Formula  Symmetry  System  Method  Remark  Result
HfZrO4  Pc  Mg on Hf's site next to Si on Hf's site, an ordered alloy  PBE0  -  E_bind (positive = bound) for (Mg_Hf–Si_Hf)⁻² formed from Mg_Hf⁻² + Si_Hf⁰ 0.63 eV
TiNi2Ga on Si(111)  -  -  r2SCAN with HSE06 band edges  this method failed its lab check  Ec − EF at the interface 0.44 eV; EF − Ev at the interface 0.68 eV
CdZn3Se4  P-43m, cubic  substitutional Er on the Cd site (Er_Cd), at the defect's most favorable μ limit  r2SCAN with HSE06 band edges  -  formation energy with the Fermi level at midgap 0.79 eV
ZnFe5O8  I-4m2, tetragonal  -  HSE06 hybrid DFT  -  size of the largest magnetic moment inside any iron atomic sphere 4.05 μ_B; size of the largest magnetic moment inside any oxygen atomic sphere 0.30 μ_B